DFT-r2SCAN predicts that Co6IrPt (space group P-6m2) has an interband ε2 (0.5 eV) of 53, an interband ε2 (0.75 eV) of 34, an interband ε2 (1 eV) of 31, an interband ε2 (1.25 eV) of 39, an interband ε2 (1.5 eV) of 45 and an interband ε2 (2 eV) of 39.
HISS predicts that TiMo2TaSi4 (space group Pmm2) (uniaxial strain ∥ [010]: -3%) has a calculated band gap of 0.0 eV.
r2SCAN+rVV10 predicts that LuICl2 (space group C2/m) has a hole density of states mass of 12 m_e, an effective density of valence states at 300 K of 9.8e+20 per cm³ and a distance to the next valence band of 0.04 eV.
DFT-r2SCAN predicts that YRhAl5 (space group P4/mmm) has an energy of formation of -0.7 eV/atom.
DFT-r2SCAN predicts that Zr migration by the interstitial mechanism in Si3N4 (β-phase, charge +2, unpaired electrons: 2) (remark: this method missed its lab check) has a migration barrier (along [0 0 1]) of 0.73 eV.
r2SCAN+rVV10 with HSE06 band edges predicts that P3221 SiO2(10-10) on Imma MgB7(011) has a valence offset (film less substrate) of -3.40 eV and a conduction offset (film less substrate) of 2.31 eV.
r2SCAN+rVV10 gives KGd2CuSe4 (space group Cmcm) a mean Bader basin volume (K) of 20.4 Å³, a mean Bader basin volume (Gd) of 17.4 Å³, a mean Bader basin volume (Cu) of 14.7 Å³ and a mean Bader basin volume (Se) of 34.0 Å³.
r2SCAN+rVV10 with HSE06 band edges gives P incorporated on the S sublattice in KDyS2 (space group R-3m) a zero phonon line (electron capture at charge 0) of 1.93 eV, a relaxation energy (electron capture at charge 0) of 0.52 eV, a mean phonon energy (electron capture at charge 0) of 24 meV, a lower bound on the Huang Rhys factor (electron capture at charge 0) of 21.5, a classical barrier to nonradiative capture (electron capture at charge 0) of 0.96 eV and an emission peak if radiative (electron capture at charge 0) of 1.41 eV.
DFT-PBEsol predicts that Rh2AgGe (space group Fm-3m) has a density of states within about 0.4 eV of the Fermi level of 0.521 states/eV per atom.
DFT-r2SCAN gives CuInSn (space group R-3m) (remark: doubtful: it includes the strain energy of another functional's geometry) an energy of formation of 0.1 eV/atom.
DFT-r2SCAN predicts that Sr3YRhO6 (space group R-3c) (600 K) has a frequency below which heat is carried (50%) of 76 cm-1 and a frequency below which heat is carried (90%) of 208 cm-1.
r2SCAN+rVV10 gives thallium fluoroberyllate (001) [Pnma]/lanthanum tantalate (100) [P2_1/c] a work of separation of 0.66 J/m², a shortest distance across of 2.52 Å and an interface dipole of -0.31 eV.